Calculated properties

When MgIn2Se3S (P1) is calculated with r2SCAN meta-GGA, the mean interatomic distance between sulfur and its 3 nearest neighbouring atoms is 2.481 Å.